Calculated properties

DFT-LDA gives Zr2AgIn in Pmm2 a unit cell volume of 78.93 Å³ and a number of formula units Z of 1.